PET-OMAD-S (machine-learned potential) gives Ti4BN3 in Pm-3m a lowest optical phonon frequency at Γ (imaginary shown as negative) of 244.6 1/cm.

r²SCAN predicts that Ag2CdSiS4 in Pmn21 (+0.8% biaxial strain in the (010) plane) has a lowest optical phonon frequency at Γ (imaginary shown as negative) of 32.45 1/cm.

r²SCAN predicts that wurtzite CdS in P63mc (uniaxial strain ∥ [1-100]: -1.5%) has a lowest optical phonon frequency at Γ (imaginary shown as negative) of 41.27 1/cm.

PBEsol gives B3As2Sb in I-4m2 (+6.75% shear, axes [001] and [110]) a lowest optical phonon frequency at Γ (imaginary shown as negative) of 131.2 1/cm, a κ_l,avg (300 K) of 249.8 W/(m K), an in-plane (⊥ c) lattice thermal conductivity at 300 K of 295.4 W/(m K) and an isotropic average of the lattice thermal conductivity tensor at 300 K in the absence of isotopic disorder of 294.0 W/(m K).

PBEsol gives Sc6AgAuIn4 in I4/mmm a lowest optical phonon frequency at Γ (imaginary shown as negative) of 34.24 1/cm.

PBEsol gives chalcopyrite BeSiAs2 in I-42d a lowest optical phonon frequency at Γ (imaginary shown as negative) of 114.8 1/cm, a κ_l,avg (300 K) of 112.1 W/(m K), an in-plane (⊥ c) lattice thermal conductivity at 300 K of 110.3 W/(m K), a lattice contribution to the c-axis thermal conductivity at 300 K of 115.8 W/(m K) and an isotropic average of the lattice thermal conductivity tensor at 300 K in the absence of isotopic disorder of 113.1 W/(m K).

HSE06 gives InGa2NAs2 in Imm2 a lowest optical phonon frequency at Γ (imaginary shown as negative) of 63.20 1/cm.

HSE06 gives V2ZrC in Cmcm a lowest optical phonon frequency at Γ (imaginary shown as negative) of 146.4 1/cm.